Formula, Symmetry, Theory, Calculated VBM–CBM gap [eV]
Mn3Sc3Se8, R-3m, hybrid DFT (HSE06), 0.52